r2SCAN predicts that MnCo₅Pt₄ (space group C2, #5) has a unit cell volume (Z = 4) of 528.0 Å³. HSE06 gives Rh₂CuPb (space group Fm-3m, #225) a cell volume of 243.7 Å³ and a number of formula units Z of 4. r2SCAN predicts that CaLa₂ZrO₆ (space group P2₁, #4) has a unit cell volume (Z = 2) of 300.4 Å³. rVV10 predicts that C₁₀H₁₂Sb₂O₄ (space group P-1, #2) has a volume of the unit cell of 322.9 Å³, a number of formula units Z of 1 and a volume per atom of 11.53 Å³. HSE06 gives BaZnO₂ (space group P3₁21, #152) a cell volume of 202.0 Å³, a number of atoms in the cell of 12 and a volume per atom of 16.83 Å³. HSE06 gives V2W2O9 (space group R-3c) a cell volume (hexagonal axes, Z = 6) of 837.7 Å³. r2SCAN predicts that MoCrNi2 (space group P4/mmm) has a unit cell volume (Z = 1) of 48.60 Å³. MACE-MPA-0 (machine-learned potential) gives AgInTe₂ (space group I-42d, #122) a cell volume (16 atoms) of 561.5 Å³. r²SCAN+D3(BJ) gives MoWVSnS₈ (space group Cm, #8) a unit-cell volume (24 atoms) of 455.0 Å³. r2SCAN gives Na3C4S (space group Immm) a unit cell volume (32 atoms) of 487.4 Å³. HSE06 predicts that CsGaPH (space group P3m1, #156) has a unit cell volume of 92.68 Å³, a number of formula units Z of 1 and a volume per atom of 23.17 Å³. SevenNet-0 (machine-learned potential) predicts that Co11Pb3Si2 (space group P4/mmm) has a unit cell volume (16 atoms) of 206.6 Å³. r²SCAN+rVV10 gives C₁₀H₈CaCuO₁₁ (space group C2/c, #15) a conventional cell volume (Z = 4) of 1302 Å³ and a volume per atom of 10.50 Å³. PBEsol gives Ti₅MnRh₄ (space group P4/mmm, #123) a unit cell volume (10 atoms) of 140.6 Å³. SevenNet-l3i5+D3(BJ) (machine-learned potential) gives CuOCl (space group Pna21) a unit-cell volume of 816.8 Å³, a number of formula units Z of 16 and a volume per atom of 17.02 Å³. r2SCAN gives ZrTi₅Co₆ (space group Cmmm, #65) a conventional cell volume of 333.4 Å³ and a number of atoms in the cell of 24.